Within SCAN, tetragonal AuNbTi in P4/nmm is found to have a unit-cell volume of 102.3 Å³ and a number of formula units Z of 2.
Within PBE+D2, cubic InNiPd2 in F-43m is found to have a unit-cell volume of 244.6 Å³ and a number of atoms in the cell of 16.
hexagonal Al12Ce3Ru4 in P63/mmc was studied in DFT-r2SCAN, where its unit-cell volume equals 647.9 Å³, its number of atoms in the cell equals 38 and its volume per atom equals 17.05 Å³.
rhombohedral IrKSe2 in R-3m was studied in PET-OMat-S+D3(BJ) (machine-learned potential), where its unit-cell volume (hexagonal axes, Z = 3) equals 268.6 Å³.
Within SevenNet-0 (machine-learned potential), tetragonal CsP2Ru2 in I4/mmm is found to have a unit-cell volume (10 atoms) of 231.2 Å³.
Within DFT-r2SCAN, cubic F6KNb in Fm-3m is found to have a unit-cell volume of 753.6 Å³ and a number of atoms in the cell of 32.
pyrite-type As2Pt was studied in DFT-PBEsol, where its unit-cell volume equals 213.9 Å³, its number of atoms in the cell equals 12 and its volume per atom equals 17.82 Å³.
monoclinic Ni3PdSi4 in Pm was studied in DFT-PBE, where its unit-cell volume equals 103.7 Å³ and its number of atoms in the cell equals 8.
tetragonal O6SrTa2 in P4/mmm was studied in optB88-vdW, where its unit-cell volume (Z = 1) equals 125.0 Å³.
tetragonal MoO6W in P4mm was studied in DFT-PBEsol, where its unit-cell volume equals 111.3 Å³, its number of atoms in the cell equals 8 and its volume per atom equals 13.91 Å³.
Zr3Cu2Zn in Fd-3m was studied in DFT-r2SCAN, where its unit-cell volume (96 atoms) equals 1668 Å³.
cubic S2Zr in Fm-3m was studied in GFN1-xTB (tight binding), where its unit-cell volume equals 245.0 Å³ and its number of formula units Z equals 4.
tetragonal CaO6V2 in P4/mmm was studied in DFT-r2SCAN, where its unit-cell volume (Z = 1) equals 101.8 Å³.
tetragonal BaO6SnSrZr in P42/mmc was studied in MACE-MPA-0 (machine-learned potential), where its unit-cell volume equals 293.6 Å³, its number of formula units Z equals 2 and its volume per atom equals 14.68 Å³.
Within DFT-r2SCAN, cubic AuLa4Te3 in Pm-3m is found to have a unit-cell volume (Z = 1) of 267.4 Å³.
Within DFT-PBEsol, cubic Ag2GeZn in F-43m is found to have a unit-cell volume of 266.6 Å³ and a number of atoms in the cell of 16.
trigonal CNbTa in P3m1 was studied in PET-MAD-S 1.6 (machine-learned potential), where its unit-cell volume equals 41.86 Å³ and its number of atoms in the cell equals 3.
Within optPBE-vdW, rhombohedral Al5N3P2 in R-3m is found to have a unit-cell volume (hexagonal axes) of 337.1 Å³, a number of formula units Z of 3 and a volume per atom of 11.24 Å³.
C14 Laves phase CaLi2 in P63/mmc was studied in PET-MAD-S 1.6 (machine-learned potential), where its unit-cell volume (12 atoms) equals 341.9 Å³.
orthorhombic CaIn2Te4 in Cccm was studied in DFT (LDA), where its unit-cell volume (Z = 4) equals 906.7 Å³ and its volume per atom equals 32.38 Å³.
orthorhombic GeLiRh2 in Immm was studied in r²SCAN+rVV10, where its unit-cell volume (Z = 2) equals 99.66 Å³.
Within r²SCAN+U+rVV10, triclinic Co3I7Te in P1 is found to have a unit-cell volume (Z = 1) of 406.5 Å³.
Within DFT-PBEsol, orthorhombic AlIr6Rh6Ti3 in Fmm2 is found to have a unit-cell volume (Z = 4) of 886.6 Å³.
monoclinic GeSbScTe4 in Cm was studied in r²SCAN+rVV10, where its unit-cell volume (Z = 2) equals 418.1 Å³.